DFT results

Q: What does DFT (r2SCAN) give for TaNbSb4 (Cm)?
A: The bulk modulus is 106 GPa.

Task: estimate the DFT (r2SCAN) result for Ca$_5$VN$_5$ (No. 57).
Answer: mean electron effective mass 0.72 m_e